According to r²SCAN+U, Co3Ca2O8 in P-1, no. 2 has an E_form of -1.74 eV per atom. At the hybrid DFT (HSE06) level, Zr substituting for Co at the CoSi2(001)/Si(001) interface with a half monolayer of Co (1.69×10¹⁴ per cm²) (remark: another sort of site lies lower; a lone dopant may differ; an idealized interface; the same calculation in r2SCAN failed its lab check) shows an electron barrier change due to interface doping, ΦBn(doped) − ΦBn(clean) of -0.57 eV. According to DFT (r2SCAN), AgLi5Se3 in C2/c, no. 15 has an effective electron mass at 9° to the ab-plane normal of 0.24 m_e and an electron mass transverse to that direction of 0.30 m_e. According to r²SCAN+rVV10, SnPrGe in Cmcm, no. 63 has a rigidity modulus of 43 GPa and an elastic modulus of 108 GPa.